Calculated properties

trigonal SbB5N6 (space group P3m1, No. 156) by GGA-PBE -> unit cell volume (Z = 1) 88.87 Å³, volume per atom 7.406 Å³
LiLaMo3O8 (space group P3m1) by DFT-LDA -> unit-cell volume (13 atoms) 154.0 Å³
tetragonal YOBr (yttrium oxide bromide) (space group P4/nmm, No. 129) by GGA-PBEsol -> unit-cell volume 122.0 Å³, number of formula units Z 2
monoclinic KNaTiO3 (space group C2/c, No. 15) by SevenNet-0 (machine-learned potential) -> volume of the unit cell (24 atoms) 357.0 Å³